- Ca2NiPtO6 in C2/m: r2SCAN meta-GGA cohesive energy with spin-orbit coupling 4.86 eV/atom
- monoclinic Rh2PtK2O6 in C2/m, monoclinic: r2SCAN meta-GGA cohesive energy with spin-orbit coupling 4.31 eV/atom
- cubic IrKRb2F6 in Fm-3m, cubic: r2SCAN meta-GGA cohesive energy with spin-orbit coupling 3.93 eV/atom
- trigonal IrMnKO6 in P312, trigonal: r2SCAN meta-GGA cohesive energy with spin-orbit coupling 4.37 eV/atom
- tetragonal Pt2CaO4 in P42/mmc, tetragonal: r2SCAN meta-GGA cohesive energy with spin-orbit coupling 4.74 eV/atom
- Ca7HfN6 in Ibam: r2SCAN meta-GGA cohesive energy with spin-orbit coupling 4.68 eV/atom
- trigonal IrZrCaO6 in P-31c, trigonal: r2SCAN meta-GGA cohesive energy with spin-orbit coupling 5.74 eV/atom
- orthorhombic WTa14Ti in Cmmm, orthorhombic: r2SCAN meta-GGA cohesive energy with spin-orbit coupling 7.34 eV/atom
- rhombohedral Na7TaS6O24 in R-3, rhombohedral: r2SCAN meta-GGA cohesive energy with spin-orbit coupling 4.59 eV/atom
- RbTaOCl4 in C2: r²SCAN+rVV10 cohesive energy with spin-orbit coupling 4.57 eV/atom
- triclinic OsClF3 in P-1, triclinic: r²SCAN+rVV10 cohesive energy with spin-orbit coupling 4.00 eV/atom
- monoclinic IrLi2Na3O6 in C2/m, monoclinic: r2SCAN meta-GGA cohesive energy with spin-orbit coupling 4.01 eV/atom